DFT results

Pd2Cu5Zn (space group Pbam) / r2SCAN / density of electronic states at εF 0.22 per eV per atom
La2SnO5 (space group C2/c) / HSE06 / computed electronic band gap 4.5 eV
Ca4Zn (space group I4/mmm) / r2SCAN / elastic stiffness C11 44.5 GPa / elastic stiffness C12 6.3 GPa / elastic stiffness C13 15.6 GPa / elastic stiffness C33 33.6 GPa / elastic stiffness C44 17.2 GPa / elastic stiffness C66 10.7 GPa
CuMgInTe3 (space group Cm) / r2SCAN+rVV10 / B/G ratio 2.64 / vl 3.66 km/s / speed of sound (transverse waves) 1.83 km/s / mean sound velocity vm 2.06 km/s / θD 195 K / κ_min 0.41 W/mK
Hf4Pd2AgAu5 (space group I4mm), I4mm configuration, 50% heteroatomic pairs / MACE-MPA-0 (machine-learned potential) / relative energy taking the I4mm atomic ordering with 40% unlike-species pairs as zero -2.344 meV per atom
NiAs-type BaO (space group P63/mmc), +1.2% uniaxial strain along [1-100] / rigid-ion Morse (force field) / E_strain 0.510 meV per atom / uniaxial normal stress (compression negative) 0.656 GPa
Ca2AgIrO6 (space group P1) / r2SCAN / Ag-projected spin moment magnitude from a calculation with spin-orbit coupling 0.25 Bohr magnetons / Ir-projected spin moment magnitude from a calculation with spin-orbit coupling 0.86 Bohr magnetons
MoIr3Al2 (space group P4/mmm) / r2SCAN / EFG Vzz (Mo) 2.77 ×10²¹ V/m² / electric field gradient asymmetry η at the molybdenum nucleus 0.00 / modulus of the molybdenum nuclear quadrupole coupling e²Qq/h 1.47 MHz / max. NQR freq. (Mo) 0.442 MHz / EFG Vzz (Al) -0.17 ×10²¹ V/m² / electric field gradient asymmetry η at the aluminum nucleus 0.00
Ca2ThS4 (space group Cmmm), under uniaxial strain of -4.5% in the [001] direction, other dimensions fixed / PBEsol / lowest optical phonon frequency at Γ (imaginary shown as negative) 59.91 cm^-1 / average ε∞ 5.282 / long-wavelength refractive index n∞ averaged over polarisation directions 2.298
ScNiRuZn (space group Pmmm) / r2SCAN / EFG Vzz (Sc) 1.86 ×10²¹ V/m² / electric field gradient asymmetry η at the scandium nucleus 0.69 / modulus of the scandium nuclear quadrupole coupling e²Qq/h 9.87 MHz / max. NQR freq. (Sc) 2.01 MHz / EFG Vzz (Ni) -3.18 ×10²¹ V/m² / electric field gradient asymmetry η at the nickel nucleus 0.55
ScMgPd (space group Cmcm) / r2SCAN / average QTAIM charge of Sc 1.52 e / average QTAIM charge of Mg 1.37 e / average QTAIM charge of Pd -2.89 e
PtGa (space group P63/mmc) / r2SCAN / crystal density 13.04 g cm⁻³ / energy above the convex hull of competing phases -72 meV per atom / energy of cohesion 4.97 eV atom⁻¹ / DOS(EF) 0.23 per eV per atom
TaW3B4 (space group Pmm2) / r2SCAN / total DOS at the Fermi energy calculated with SOC 0.31 per eV per atom / cohesive energy per atom with spin-orbit coupling (SOC) 7.37 eV atom⁻¹
CuIn2 (space group Fm-3m) / LDA / mean atomic volume 20 Å3/atom
Mg3HgTe4 (space group P-43m), vacant mercury site (VHg) / r2SCAN+rVV10 with HSE06 band edges / zero-phonon line for electron capture in charge state -1 0.87 eV / lattice relaxation energy for electron capture by the -1 charge state 0.35 eV / mean phonon energy Eph for capture of an electron by the -1 charge state 23 meV / S (Huang–Rhys, lower bound) for e⁻ capture at q = -1 15.4 / classical electron capture barrier for charge state -1 0.19 eV / emission peak energy for radiative electron capture in charge state -1 0.52 eV
K2PbP2O7 (space group P-1) / r2SCAN shifted to the HSE06 gap with spin–orbit coupling / zero-frequency electronic refractive index 1.72 / electronic contribution to the dielectric constant 2.95 / index of refraction at 589 nm 1.74 / long-wavelength birefringence 0.031 / birefringence (λ = 589 nm) 0.034 / Abbe number Vd 40
FrAgPuSe3 (space group Cmcm) / HSE06 / computed electronic band gap 1.0 eV
SnSiP3 (space group Pnma), holes / HSE06 with spin–orbit coupling / thermopower S with 1e+18 carriers/cm³ at 900 K -2 μV K⁻¹ / thermopower S with 1e+19 carriers/cm³ at 900 K -2 μV K⁻¹ / thermopower S with 1e+20 carriers/cm³ at 900 K -2 μV K⁻¹ / thermopower S with 1e+21 carriers/cm³ at 900 K -6 μV K⁻¹
Rb7CuAu4O2 (space group Immm) / r2SCAN / E above hull 1 meV per atom / energy of cohesion 2.71 eV atom⁻¹ / crystal density 5.73 g cm⁻³ / SOC-corrected formation energy -0.637 eV atom⁻¹
Eu5(BO3)3Cl (space group C2221) / r2SCAN / enthalpy of formation -3.0 eV atom⁻¹
CaRhF5 (space group C2/c) / r2SCAN / CBM effective mass 1.90 m₀
YNi3Ga4 (space group P4/mmm) / r2SCAN / unscreened free-electron (Drude) plasma energy 5.80 eV / lowest unscreened intraband plasma energy over electric-field directions 4.58 eV / lowest plasmon frequency 14.40 eV / plasmonic quality factor −ε1/ε2 at 633 nm 0.44 / solar absorptance αs (opaque) 32 % / light transmittance τv of a 10 nm layer 31 %
a-Zr0.58Hf0.42O1.22N0.52 / r2SCAN+rVV10 (remark: a learned potential made the glass; this method failed its lab check; its conductivities tend to be low) / Allen–Feldman thermal conductivity κAF at T = 100 K 0.438 W/mK / Allen–Feldman thermal conductivity κAF at T = 150 K 0.618 W/mK / Allen–Feldman thermal conductivity κAF at T = 200 K 0.752 W/mK / Allen–Feldman thermal conductivity κAF at T = 250 K 0.847 W/mK / Allen–Feldman thermal conductivity κAF at T = 400 K 0.998 W/mK / Allen–Feldman thermal conductivity κAF at T = 500 K 1.04 W/mK
Ca2AgZn3 (space group R-3m) / PBEsol / lowest optical phonon frequency at Γ (imaginary shown as negative) 95.33 cm^-1 / phonon-limited basal-plane resistivity at 300 K 13.05 μΩ-cm / c-axis resistivity due to electron-phonon scattering at 300 K 15.61 μΩ-cm / electron-phonon coupling constant λ 0.369 / electron mean free path λ (300 K) 9.164 nm